Crystal & Symmetry & Functional & TASK-calculated energy separation between the lowest direct gap and the fundamental gap [eV] \\
\hline
InGeSe & R-3m & TASK & 0.00 \\